PrAsSe (P4/nmm), (111) surface, ending in Pr over Se by r2SCAN meta-GGA -> specific surface energy 0.5 J m⁻²
C10H24BrN2NaO5 (C2), conduction-band electrons by r2SCAN + SOC (remark: The electrons are so heavy that they may hop rather than move in bands, which the calculation assumes) -> thermoelectric power (TEP) at 300 K with doping of 1e+18 per cubic centimetre -736 μV/K, thermoelectric power (TEP) at 300 K with doping of 1e+19 per cubic centimetre -538 μV/K, thermoelectric power (TEP) at 300 K with doping of 1e+20 per cubic centimetre -339 μV/K, thermoelectric power (TEP) at 300 K with doping of 1e+21 per cubic centimetre -137 μV/K
hexagonal Co(0001)/GaP(111)B by r2SCAN+rVV10 -> d_min (film–substrate) 2.18 angstrom, interface dipole Δ -0.726 eV
Ti4ZnBi (Cmmm) by r2SCAN meta-GGA -> d ln μ/d ln V of the magnetic moment μ 3.13, hydrostatic bulk modulus 103 GPa
yttrium orthoscandate (Ibca), yttrium self-interstitial by HSE06 hybrid DFT -> (0/−) acceptor level above the valence band 5.19 eV, (0/−) acceptor level below the conduction band 0.45 eV, (−/2−) double acceptor level above the valence band 5.27 eV, (−/2−) double acceptor level below the conduction band 0.37 eV, (2−/3−) triple acceptor level above the valence band 5.48 eV, (2−/3−) triple acceptor level below the conduction band 0.16 eV
Nb4B3C2 (Cmcm) by r2SCAN meta-GGA -> theoretical band gap 0.0 eV
Mn2Si4O11 (P-1) by r2SCAN+U -> magnetic moment per atom 0.0 μB per atom
amorphous Al0.58B0.42O0.913N0.391 by r2SCAN+rVV10 (remark: a learned potential made the glass) -> dens. 2.792 g/cm3, E 150.238 GPa, average cation coordination number 3.907, average bond distance 1.705 angstrom, formation energy -2.343 eV atom⁻¹
MnFe4Pt15 (P4/mmm) by SOGGA (remark: doubtful: it includes the strain energy of another functional's geometry) -> E_f -0.2 eV atom⁻¹
SrPd3Bi3 (P6_3/m) by r2SCAN+rVV10 -> mean Bader atomic volume of strontium 18.5 Å³, mean Bader atomic volume of palladium 22.3 Å³, mean Bader atomic volume of bismuth 29.8 Å³
Cu2GaSbS4 (Pmn2_1) by r2SCAN meta-GGA -> electron effective mass for density of states calculations 1.1 m₀, effective density of states in the conduction band at 300 K 2.8e+19 per cm³, ΔE to next CB 0.00 eV, m_h* 1.9 m₀, hole density-of-states effective mass 3.5 m₀, N_V (300 K) 1.7e+20 per cm³
C4H7BrINTe2 (Cc), at 6 GPa by r2SCAN meta-GGA -> orientationally averaged effective hole mass (harmonic average) 1.677 m₀
Ge4Sn2Te3Se3 (C2/m) by DFT (PBEsol) -> volume per atom 25 Å³/atom
Cr3Cl5F (Cmmm) by r2SCAN+U+rVV10 -> mean Bader atomic volume of chromium 12.0 Å³, mean Bader atomic volume of chlorine 28.0 Å³, mean Bader atomic volume of fluorine 16.4 Å³
Ca5GeP2 (P21/m) by r2SCAN meta-GGA -> theoretical direct band gap 0.23 eV
PdAg4Zn5(1 0 1) surface (P4/mmm), 9.1 Å film by r2SCAN meta-GGA -> mean nearest-neighbour (NN) spacing 2.626 angstrom, film thickness t from the outermost nuclear positions 8.217 angstrom, minimum atomic pair distance r_min 2.495 angstrom